Calculations on CuCoAl2 (No. 123) with PBEsol+DMFT yield a highest long-lived on-site d-electron moment in the paramagnetic (PM) phase of 0.258 Bohr magnetons, a max. instantaneous d moment of 1.327 Bohr magnetons and a m*/m_band of 1.408.

With PBEsol+DMFT, we obtain for Ti2Ta2CoAl7 (No. 44) a highest long-lived on-site d-electron moment in the paramagnetic (PM) phase of 0.391 Bohr magnetons, a max. instantaneous d moment of 1.632 Bohr magnetons and a m*/m_band of 1.271.